Simulation summary

Within PBEsol+DMFT, rhombohedral Hf2V3Pt in R-3m, No. 166 is found to have a Sommerfeld coefficient γ of 14.166 mJ/(mol K²).
the cubic ScIrCoSn(1 1 0) surface in F-43m, No. 216 (8.9 Å film) was studied in PBEsol+DMFT, where its Sommerfeld coefficient γ equals 12.424 mJ/(mol K²).
Co6Sn5Al in Cmmm (+3.6% biaxial strain in the (010) plane) was studied in PBEsol+DMFT, where its Sommerfeld coefficient γ equals 75.40 mJ/(mol K²).
Within PBEsol+DMFT, the hexagonal CoAl3(0001) surface in P63/mmc, No. 194 (7.5 Å film) is found to have a Sommerfeld coefficient γ of 5.232 mJ/(mol K²).
Within PBEsol+DMFT, Z-phase TaCrN (-0.5% biaxial strain in the (100) plane) is found to have a Sommerfeld coefficient γ of 2.709 mJ/(mol K²).
Within PBEsol+DMFT, orthorhombic CuS2 in Pnnm, No. 58 is found to have a Sommerfeld coefficient γ of 2.994 mJ/(mol K²).
tetragonal V4Fe5Ge in P4/mmm, No. 123 was studied in PBEsol+DMFT, where its Sommerfeld coefficient γ equals 104.6 mJ/(mol K²).
tetragonal ordered Sc2Hf0.5Zr0.5Co3 in I4/mmm, No. 139 was studied in PBEsol+DMFT, where its Sommerfeld coefficient γ equals 22.632 mJ/(mol K²).